[r2SCAN] Ru2SiAs (#31): density = 8.95 g/cm³, cohesive energy = 5.49 eV/atom, states at Fermi level = 0.313 per eV per atom
[r2SCAN] ZrSnN2 (R3m): density = 5.97 g/cm³, energy above competing phases = 299 meV/atom, cohesive energy = 5.39 eV/atom
[PBE] Na3Gd3Mg2S8 (#5): density = 4.03 g/cm³, cohesive energy = 4.32 eV/atom
[PBE] CsNbN2 (Fd-3m): density = 4.71 g/cm³, energy above competing phases = 6 meV/atom, cohesive energy = 5.37 eV/atom
[r2SCAN] BaMgIn3 (I-4m2): density = 5.69 g/cm³, energy above competing phases = -16 meV/atom, cohesive energy = 2.69 eV/atom, states at Fermi level = 0.32 per eV per atom
[r2SCAN+rVV10] Hf3N3SeCl (#160): density = 9.19 g/cm³, energy above competing phases = 6 meV/atom, cohesive energy = 6.85 eV/atom
[r2SCAN] UPdAs (#12): density = 11.12 g/cm³, cohesive energy = 5.05 eV/atom, states at Fermi level = 0.512 per eV per atom
[r2SCAN+U] MgMnCl4 (P21212): density = 2.75 g/cm³, energy above competing phases = 21 meV/atom
[r2SCAN+rVV10] barium magnesium carbonate (#148): density = 3.91 g/cm³, cohesive energy = 6.03 eV/atom [experiment: BaMg(CO3)2 (norsethite, R32): density 3.838 g/cm³ (298 K, X-ray)]
[r2SCAN+U] Y2MnMoO6 (#14): density = 5.79 g/cm³
[r2SCAN] Ta9O21(PO4) (#85): density = 7.32 g/cm³, energy above competing phases = -10 meV/atom, cohesive energy = 7.22 eV/atom
[r2SCAN+rVV10] HeBiCl3 (#161): density = 4.18 g/cm³, cohesive energy = 2.21 eV/atom
[r2SCAN] Mn3Ga4Si3N10 (#1): density = 5.09 g/cm³, energy above competing phases = 82 meV/atom, cohesive energy = 4.95 eV/atom
[r2SCAN+rVV10] NiTa2Se5 (#63): density = 7.65 g/cm³, energy above competing phases = -25 meV/atom, cohesive energy = 5.22 eV/atom, states at Fermi level = 0.18 per eV per atom
[r2SCAN+rVV10] Sn2ClF7 (#115): density = 4.04 g/cm³, energy above competing phases = 25 meV/atom, cohesive energy = 3.92 eV/atom
[r2SCAN] CaCr2O4 (P21/m): density = 4.24 g/cm³, energy above competing phases = -59 meV/atom, cohesive energy = 5.64 eV/atom [experiment: CaCr2O4 (phase not stated): density 4.8 g/cm³ (pycnometry)]
[r2SCAN] Pd5In4 (#83): density = 9.97 g/cm³, cohesive energy = 3.81 eV/atom, states at Fermi level = 0.367 per eV per atom
[r2SCAN] HfCoH6 (#12): density = 7.56 g/cm³, energy above competing phases = 112 meV/atom, cohesive energy = 3.28 eV/atom
[r2SCAN] Fe3MoN4 (#221): density = 7.01 g/cm³, energy above competing phases = 188 meV/atom, cohesive energy = 4.93 eV/atom, states at Fermi level = 0.43 per eV per atom
[r2SCAN] Mg3O(CN2)2 (P-3m1): density = 2.71 g/cm³, energy above competing phases = 29 meV/atom, cohesive energy = 5.40 eV/atom
[PBE] KNi2Te3 (#166): density = 5.21 g/cm³, energy above competing phases = 28 meV/atom, cohesive energy = 3.32 eV/atom
[r2SCAN] scheelite LuCrO4: density = 7.17 g/cm³, energy above competing phases = 7 meV/atom, cohesive energy = 5.98 eV/atom
[r2SCAN] vanadium(II) oxide (#12): density = 5.46 g/cm³, cohesive energy = 5.99 eV/atom, states at Fermi level = 0.68 per eV per atom [experiment: VO (Fm-3m): cohesive energy 1195 kJ/mol (heats of formation); VO (rock-salt, Fm-3m): density 5.758 g/cm³ (287 K)]
[r2SCAN] Ba3Sc2O5S (#123): density = 5.19 g/cm³, energy above competing phases = -3 meV/atom, cohesive energy = 6.11 eV/atom
[r2SCAN] PrAg2Cd (#225): density = 8.63 g/cm³, states at Fermi level = 1.002 per eV per atom
[r2SCAN+rVV10] Zr3ON3Br (#63): density = 5.60 g/cm³, energy above competing phases = 35 meV/atom, cohesive energy = 6.81 eV/atom
[r2SCAN+D3] ZrI2 (P-1): density = 5.81 g/cm³, energy above competing phases = 34 meV/atom
[r2SCAN] Zn2GeS4 (I-42m): density = 3.71 g/cm³, energy above competing phases = 7 meV/atom, cohesive energy = 3.39 eV/atom
[r2SCAN] Ti3Ni7B2 (R-3m), no spin: density = 7.21 g/cm³, cohesive energy = 5.29 eV/atom, states at Fermi level = 1.134 per eV per atom
[r2SCAN+rVV10] Mn2RhPd (#139): density = 9.37 g/cm³, cohesive energy = 4.76 eV/atom, states at Fermi level = 0.853 per eV per atom
[r2SCAN] PtCuSn2 (#164): density = 10.56 g/cm³, energy above competing phases = 7 meV/atom, cohesive energy = 4.35 eV/atom, states at Fermi level = 0.34 per eV per atom
[r2SCAN] V3B4 (#71): density = 5.51 g/cm³, cohesive energy = 6.42 eV/atom, states at Fermi level = 0.38 per eV per atom [experiment: density 5.44 g/cm³ (D7b, Mn3B4 type, X-ray density)]